First-principles data

- B2 plutonium monosulfide: PBEsol volume of the unit cell (2 atoms) 38.40 Å³, volume per atom 19.20 Å³
- Pd3Cu2 (#166): SevenNet-l3i5 (machine-learned potential) unit-cell volume (hexagonal axes, Z = 3) 212.4 Å³
- Mg8SnSi2Ge (#139): optB88-vdW cell volume V (24 atoms) 550.2 Å³, volume per atom 22.93 Å³
- Be3ZnS2Se2 (#160): TM volume of the unit cell (hexagonal axes, Z = 3) 403.5 Å³, volume per atom 16.81 Å³
- Ti3TaSe8 (#164): GFN1-xTB (tight binding) (remark: doubtful: it relaxed to a cell whose proportions differ from the given one's by over 8%) unit-cell volume 228.6 Å³, number of atoms in the cell 12, volume per atom 19.05 Å³
- zinc selenite (#61): RPBE (remark: it relaxed far from the starting structure) cell volume V (Z = 8) 708.4 Å³, volume per atom 17.71 Å³
- Al2B (#164): r2SCAN+SOC cell volume V 75.37 Å³, number of formula units Z 2
- MgTi2Au3 (#123): SevenNet-l3i5 (machine-learned potential) (remark: doubtful: it relaxed to a cell whose proportions differ from the given one's by over 8%) unit cell volume (Z = 1) 107.2 Å³
- Y3In2Al3N8 (Cm): PET-OMAD-S (machine-learned potential) unit-cell volume (Z = 2) 374.1 Å³
- Ga2STe2 (Cc): PBEsol unit cell volume (20 atoms) 561.8 Å³
- InAl3P2As2 (Cmm2): PBEsol unit cell volume 364.7 Å³, number of formula units Z 2, volume per atom 22.79 Å³
- Ti3Ru2NiGa2Al (Amm2): r²SCAN unit cell volume (Z = 2) 262.0 Å³
- LaPdAgGa2 (#119): BEEF-vdW cell volume 212.2 Å³, number of formula units Z 2, volume per atom 21.22 Å³
- BaRuF6 (#166): SevenNet-l3i5 (machine-learned potential) cell volume V (hexagonal axes, 24 atoms) 367.0 Å³
- KCaReO5 (#63): r²SCAN unit-cell volume (Z = 4) 497.9 Å³
- Rh3Pt2Ni (#156): PBEsol (remark: not the ground state) unit cell volume (6 atoms) 82.10 Å³, volume per atom 13.68 Å³
- W3Pt (#223): HSE06 cell volume (Z = 2) 124.4 Å³
- K3PtO2 (P42/mnm): SevenNet-0 (machine-learned potential) unit cell volume (12 atoms) 273.9 Å³
- Al7P2As3Sb2 (#8): GFN1-xTB (tight binding) volume of the conventional unit cell (28 atoms) 627.0 Å³
- Rh2RuS4 (#12): r2SCAN+rVV10 unit-cell volume 664.0 Å³, number of atoms in the cell 42, volume per atom 15.81 Å³
- TiMnB4 (#191): r²SCAN conventional cell volume (6 atoms) 48.96 Å³
- CoNi2 (#71): OFR2 volume of the conventional unit cell (Z = 2) 62.46 Å³
- TiTaGe2Si2 (#22): MACE-MPA-0 (machine-learned potential) unit cell volume (Z = 4) 365.4 Å³, volume per atom 15.23 Å³
- C22H30N4O12Zn3 (#2): r2SCAN+rVV10 unit-cell volume (Z = 1) 661.0 Å³, volume per atom 9.310 Å³
- LuYCo4 (#216): PET-OMat-S (machine-learned potential) volume of the conventional unit cell 358.4 Å³, number of formula units Z 4, volume per atom 14.94 Å³
- K2Dy4Cu4Se9 (#12): r²SCAN volume of the conventional unit cell (38 atoms) 903.6 Å³, volume per atom 23.78 Å³
- TaTe4 (P4/mcc): PBE cell volume V (10 atoms) 305.0 Å³
- Pd2AuSn (#123): PBEsol unit cell volume 65.82 Å³, number of atoms in the cell 4, volume per atom 16.45 Å³
- Pd (Fm-3m): SevenNet-0 (machine-learned potential) unit cell volume 61.88 Å³, number of atoms in the cell 4
- Ba2YGaTe5 (#36): r²SCAN unit cell volume 1310 Å³, number of formula units Z 4
- Hf2TaMn3 (#194): r²SCAN cell volume 199.9 Å³, number of atoms in the cell 12, volume per atom 16.66 Å³
- Cd3IrO6 (#14): r²SCAN volume of the conventional unit cell 247.8 Å³, number of atoms in the cell 20